Ru<sub>2</sub>RhAl<sub>4</sub> [R-3m] | vdW-DF3-opt1 | volume per atom: 14.8 Å3/atom
V<sub>7</sub>Mo<sub>2</sub> [C2/m] | r2SCAN meta-GGA | saturation magnetization: 0.063 T | spin polarization ratio at the Fermi level: -2 %
TeS [P1] | r2SCAN+rVV10 | constant-volume specific heat (Cv, 298 K): 0.293 J/(g K)
Ru<sub>4</sub>Rh<sub>3</sub>Pt<sub>2</sub> [C2/m] | r2SCAN meta-GGA | imaginary part of the interband dielectric function at 0.5 eV: 239 | imaginary part of the interband dielectric function at 0.75 eV: 142 | imaginary part of the interband dielectric function at 1 eV: 98 | imaginary part of the interband dielectric function at 1.25 eV: 78 | imaginary part of the interband dielectric function at 1.5 eV: 62 | imaginary part of the interband dielectric function at 2 eV: 38
ScIn(AsO<sub>4</sub>)<sub>2</sub> [I-4m2] | r2SCAN meta-GGA | dimensionless Fröhlich coupling strength for electrons: 1.61 | conduction-band polaron binding energy: 108 meV | polaron mass for electrons: 0.50 mₑ | α<sub>h</sub>: 4.59 | hole polaron binding energy: 325 meV | averaged LO-phonon energy E<sub>LO</sub>: 66 meV
RbPaSeS<sub>2</sub> [P4/mmm] | r2SCAN shifted to the HSE06 gap with spin–orbit coupling | static refractive index n(0): 2.68 | electronic contribution to the dielectric constant: 7.16 | real refractive index (589 nm): 2.88 | optical birefringence (λ → ∞): 0.122 | double refraction for 589 nm light: 0.126 | E<sub>onset</sub> (direct absorption, α = 1/μm): 1.55 eV
Ag2Ga2TeS3 [C2] | Boltzmann equation in r2SCAN | fraction of the phonon thermal conductivity carried by interband tunneling at 300 K (r2SCAN BTE): 18.85 % | κ<sub>L</sub>,max/κ<sub>L</sub>,min at 300 K (r2SCAN, BTE): 1.26 | r2SCAN BTE phonon thermal conductivity κ<sub>ph</sub> in the direction of poorest heat conduction at 300 K: 0.57 W/m·K | average phonon broadening relative to mode frequency at 300 K from the BTE with the r2SCAN functional: 4.38 % | isotropic average of the lattice thermal conductivity tensor at 300 K (Boltzmann transport, r2SCAN meta-GGA): 0.64 W/m·K
ordered BeGe<sub>0.5</sub>Si<sub>0.5</sub>As<sub>2</sub> (001) surface [I-4], top layer a half-occupied layer of As, then BeSi, from the bulk band edges | HSE06 hybrid DFT | VBM depth below vacuum: 5.72 eV
RbSrTaO<sub>4</sub> [P2<sub>1</sub>/m] | r2SCAN meta-GGA | energy offset between the first and second valence bands: 0.05 eV
Mg<sub>8</sub>Rh<sub>2</sub>Au [C2/m] | r2SCAN meta-GGA | elastic tensor component C<sub>11</sub>: 103 GPa | elastic tensor component C<sub>12</sub>: 39.7 GPa | elastic tensor component C<sub>13</sub>: 41.6 GPa | elastic tensor component C<sub>22</sub>: 108 GPa | elastic tensor component C<sub>23</sub>: 54.8 GPa | elastic tensor component C<sub>33</sub>: 127 GPa
Li6CrCl8 [I4/mmm] | HSE06 hybrid DFT | computed E<sub>g</sub> (direct): 3.06 eV
Rb2RuONI5 [Pnma] | r2SCAN+rVV10 | bulk elastic modulus: 14 GPa
K2N3I [P4/mbm] | r2SCAN meta-GGA | volume per atom: 23.6 Å3/atom
Mg<sub>2</sub>AgIn [I4/mmm] | r2SCAN meta-GGA | ħω_p (intraband, unscreened): 7.60 eV | smallest eigenvalue of the unscreened plasma frequency tensor: 7.41 eV | position of the lowest plasmon resonance: 11.11 eV | plasmonic quality factor −ε<sub>1</sub>/ε<sub>2</sub> at 633 nm: 1.1 | solar absorptance of an opaque sample: 18 % | daylight transmittance of a 10 nm film: 17 %
C14H15AlBCl4NO2 [P-1] | r2SCAN with spin–orbit coupling | energy separation of the spin-split valence bands: 0.00 meV | linear spin-splitting coefficient for holes: 0.00 eV Å | SOC-induced conduction-band spin splitting: 0.00 meV | spin-splitting coefficient α<sub>CB</sub>: 0.00 eV Å
Ca<sub>3</sub>GeF<sub>2</sub> [Cmcm], using the Ca<sub>3</sub>SnF<sub>2</sub> cell parameters | HSE06 hybrid DFT | min. optical phonon freq. at Γ (imag. as negative): 52.12 cm⁻¹
Rh2Si [Pnma] | r2SCAN+rVV10 | density of states within about 0.4 eV of the Fermi energy: 0.638 states/eV per atom
AgIn<sub>2</sub>AsTe<sub>2</sub> (001) surface [I-4m2] | r2SCAN+rVV10 | VBM depth below vacuum: 5.00 eV
Sr2PdAl6 [P-3m1] | r2SCAN meta-GGA | EFG tensor eigenvalue V<sub>zz</sub> for Sr: 2.16 ×10²¹ V/m² | η of the EFG at Sr: 0.00 | absolute value of eQV_zz/h at the strontium nucleus: 15.9 MHz | max. NQR freq. (Sr): 2.66 MHz | EFG tensor eigenvalue V<sub>zz</sub> for Pd: -2.13 ×10²¹ V/m² | η of the EFG at Pd: 0.00
Nb<sub>4</sub>N<sub>5</sub> [I4/m], [100] axis strained uniaxially by +1.5% | HSEsol | computed band gap E<sub>g</sub>: 0.00 eV
melt-quenched amorphous Al<sub>2</sub>O<sub>3</sub>-SrO (molar ratio 56.2:43.8) | r2SCAN+rVV10 (remark: a learned potential made the glass) | glass-limit thermal conductivity at 300 K from Cahill's formula: 1.1 W/m·K | glass-limit thermal conductivity from Cahill's formula for T ≫ Θ<sub>D</sub>: 1.2 W/m·K | v<sub>L</sub>: 6.01 km s⁻¹ | shear wave velocity: 3.27 km s⁻¹
Na3ScCr2S6 [C2/m] | r2SCAN with spin–orbit coupling | anisotropy constant K: 0.00 MJ/m³ | E<sub>MAE</sub>: 0.00 meV per magnetic atom
K5Pb2S5 [C2/m] | r2SCAN+rVV10 | electronic DOS at the Fermi energy: 0.19 per eV per atom
Sb4S3 [R-3m], -1% biaxial strain in the (0001) plane | DFT-LDA (remark: doubtful: it relaxed to a cell whose proportions differ from the given one's by over 8%) | E<sub>strain</sub>: 1.561 meV/atom | average of the two in-plane principal stresses (tension taken as positive): -1.008 GPa